Calculated properties

crystal; space group; theory; remark; result
orthorhombic EuF₃; -; RPBE; it relaxed far from the starting structure; "cell volume (Z = 4) 238.6 Å³; volume per atom 14.91 Å³"
tetragonal perovskite RbCdF₃; -; DFT-r2SCAN; -; cell volume (20 atoms) 342.6 Å³
C1 Cr2 Ta1; Cmmm, no. 65; PET-OMat-S (machine-learned potential); -; "unit cell volume 95.78 Å³; number of formula units Z 2"
Al3Sn; Pm-3m; DFT-PBEsol; -; "volume of the unit cell (4 atoms) 76.06 Å³; volume per atom 19.02 Å³"
Cd1 Pd1 Sm1; P6̄2m, no. 189; DFT-r2SCAN; -; conventional cell volume (9 atoms) 200.2 Å³
Ag1 Cu7; R3̄m, no. 166; SevenNet-l3i5 (machine-learned potential); -; unit cell volume (hexagonal axes, 24 atoms) 305.5 Å³
Ga5 Rh1 Sc1; P4/mmm, no. 123; DFT (LDA); -; cell volume (Z = 1) 112.3 Å³
Ba1 Ce2 O4; Cmcm, no. 63; DFT-PBEsol; -; unit cell volume (Z = 4) 468.3 Å³
rhabdophane-type LaPO₄; -; r²SCAN+rVV10; -; "conventional cell volume 290.7 Å³; number of atoms in the cell 18"
LaLuO3; R-3c; SevenNet-l3i5+D3(BJ) (machine-learned potential); -; unit cell volume (hexagonal axes, Z = 6) 436.2 Å³
Sc1 Si1 Te3; P3̄1m, no. 162; HSE06+D3(BJ); -; "volume of the unit cell 282.5 Å³; number of atoms in the cell 10"
Ag1 In5 Y1; P4/mmm, no. 123; DFT-r2SCAN; -; "volume of the conventional unit cell 172.0 Å³; number of formula units Z 1"